Calculated properties

- CsCl-type ScCd: r²SCAN cell volume 43.86 Å³, number of formula units Z 1, volume per atom 21.93 Å³
- Cd-Pt-Sn compound CdPtSn (space group F4̄3m): r²SCAN+rVV10 cell volume (Z = 4) 257.8 Å³, volume per atom 21.49 Å³
- Ni-Pd-Cu compound Ni₂Pd₂Cu (space group Cmcm): HSE06 (remark: doubtful: the cell isn't fully relaxed) cell volume 265.8 Å³, number of formula units Z 4
- MnAl6 (space group Cmcm): r²SCAN+rVV10 cell volume 416.8 Å³, number of atoms in the cell 28